First-principles data

- SrMgPO4F [C2/c], keeping the CaMgPO4F lattice: GGA-PBEsol lowest optical-branch frequency at the BZ center (negative for an imaginary mode) 35.34 cm^-1, average high-frequency dielectric constant 2.820, static refractive index n(0) averaged over directions 1.679
- C14H8ClNO2 [P212121], at 3 GPa: rVV10 lowest optical-branch frequency at the BZ center (negative for an imaginary mode) 31.14 cm^-1
- ordered Mg0.5Cd0.25Zn0.25Te [Pmm2], shear strain of +1.12% between the [010] and [100] directions: GGA-PBEsol lowest optical-branch frequency at the BZ center (negative for an imaginary mode) 33.91 cm^-1, average high-frequency dielectric constant 7.094, static refractive index n(0) averaged over directions 2.663
- In3Ga3P4Sb2 [P3m1], shear strain of +3% between the [11-20] and [1-100] directions: r²SCAN lowest optical-branch frequency at the BZ center (negative for an imaginary mode) 27.62 cm^-1
- Ti2Sn [P63/mmc], at 12 GPa: HSE12 lowest optical-branch frequency at the BZ center (negative for an imaginary mode) 92.53 cm^-1
- SrMgZnAl [F-43m], at 1.5 GPa: HSE lowest optical-branch frequency at the BZ center (negative for an imaginary mode) 109.1 cm^-1
- FeCoNi2 [P4/mmm], ε_biax = -2% in the (001) plane: r²SCAN lowest optical-branch frequency at the BZ center (negative for an imaginary mode) 196.3 cm^-1
- LiLuRuH6 [F-43m]: r²SCAN lowest optical-branch frequency at the BZ center (negative for an imaginary mode) 158.9 cm^-1, average high-frequency dielectric constant 5.234, static refractive index n(0) averaged over directions 2.288, birefringence (ne − no) 0.000
- TaAs [I41md], +1.5% [001] uniaxial strain: AM05 lowest optical-branch frequency at the BZ center (negative for an imaginary mode) 124.8 cm^-1
- Mo3Ir [Pm-3n], at 5 GPa: MACE-MPA-0 (machine-learned potential) lowest optical-branch frequency at the BZ center (negative for an imaginary mode) 14.42 cm^-1
- RbCd4P2As [R-3m], (0001) in-plane biaxial strain of +1.5%, no out-of-plane cell relaxation: GGA-PBEsol lowest optical-branch frequency at the BZ center (negative for an imaginary mode) 33.92 cm^-1
- CsMg2Cd2P3 [P4mm]: GGA-PBEsol lowest optical-branch frequency at the BZ center (negative for an imaginary mode) 38.39 cm^-1
- RhIn2 [Fm-3m], on the lattice of AuIn2: HSE lowest optical-branch frequency at the BZ center (negative for an imaginary mode) 106.8 cm^-1
- AuAlI4 [I-4]: HSE lowest optical-branch frequency at the BZ center (negative for an imaginary mode) 18.21 cm^-1
- Ni9ZnSn2 [P4/mmm]: GGA-PBEsol lowest optical-branch frequency at the BZ center (negative for an imaginary mode) 94.77 cm^-1
- ordered Ga0.75Al0.25P0.25As0.75 [R3m], (11-20) in-plane biaxial strain of +2.4%, no out-of-plane cell relaxation: PET-OMAD-S (machine-learned potential) lowest optical-branch frequency at the BZ center (negative for an imaginary mode) 48.98 cm^-1
- CrCo2Al [Fm-3m]: GGA-PBEsol lowest optical-branch frequency at the BZ center (negative for an imaginary mode) 240.3 cm^-1
- GaAl2P3 [I-4m2], ε_biax = -2% in the (001) plane: GGA-PBEsol lowest optical-branch frequency at the BZ center (negative for an imaginary mode) 105.4 cm^-1, average lattice thermal conductivity at room temperature 40.04 W m-1 K-1, phonon thermal conductivity κph in the plane normal to c at room temperature 43.91 W m-1 K-1, isotropic average of the lattice thermal conductivity tensor at room temperature in the absence of isotopic disorder 40.87 W m-1 K-1
- MgYPdAu [F-43m]: PET-OMAD-S (machine-learned potential) lowest optical-branch frequency at the BZ center (negative for an imaginary mode) 66.06 cm^-1
- ordered HfTa0.5Nb0.5Ge [Immm]: PET-OMAD-S (machine-learned potential) lowest optical-branch frequency at the BZ center (negative for an imaginary mode) 83.02 cm^-1
- AlB2-type ScB2, (0001) in-plane biaxial strain of +1.6%, no out-of-plane cell relaxation: r²SCAN lowest optical-branch frequency at the BZ center (negative for an imaginary mode) 399.4 cm^-1
- Ta2WTi [Fm-3m]: r²SCAN lowest optical-branch frequency at the BZ center (negative for an imaginary mode) 119.2 cm^-1
- C14H30Cl2N4O8 [P1], at 2 GPa: rVV10 lowest optical-branch frequency at the BZ center (negative for an imaginary mode) 39.13 cm^-1
- Cs4TiVF10 [C2/m]: MACE-MPA-0 (machine-learned potential) lowest optical-branch frequency at the BZ center (negative for an imaginary mode) 16.77 cm^-1
- BeCd4S2Se3 [R3m]: GGA-PBEsol lowest optical-branch frequency at the BZ center (negative for an imaginary mode) 24.61 cm^-1
- cubic ReO3 [Pm-3m]: GGA-PBEsol lowest optical-branch frequency at the BZ center (negative for an imaginary mode) 369.4 cm^-1, electron-phonon coupling constant λ 0.200, average distance an electron travels between collisions at room temperature 26.54 nm
- NbW3 [P42/mmc]: GGA-PBEsol lowest optical-branch frequency at the BZ center (negative for an imaginary mode) 102.2 cm^-1, ab-plane electron-phonon resistivity at room temperature 28.13 micro-ohm cm, phonon-induced electrical resistivity in the c direction at room temperature 27.59 micro-ohm cm, electron-phonon coupling constant λ 0.485, average distance an electron travels between collisions at room temperature 5.112 nm
- Ni2AuCd [P4/mmm], uniaxially strained by +1% along [100], zero transverse strain: BEEF-vdW lowest optical-branch frequency at the BZ center (negative for an imaginary mode) 71.53 cm^-1
- Ga4Al2PSb5 [P3m1]: PET-OMat-S (machine-learned potential) lowest optical-branch frequency at the BZ center (negative for an imaginary mode) 28.99 cm^-1
- B5P2AsBi2 [C2], at 20 GPa: GGA-PBEsol lowest optical-branch frequency at the BZ center (negative for an imaginary mode) 125.1 cm^-1, average high-frequency dielectric constant 12.24, static refractive index n(0) averaged over directions 3.499
- MgGeP2 [I-42d], +0.8% uniaxial strain along [001]: r²SCAN lowest optical-branch frequency at the BZ center (negative for an imaginary mode) 114.6 cm^-1, average high-frequency dielectric constant 8.396, static refractive index n(0) averaged over directions 2.897
- AgZn2AlO4 [I-42m]: SevenNet-0 (machine-learned potential) lowest optical-branch frequency at the BZ center (negative for an imaginary mode) 67.79 cm^-1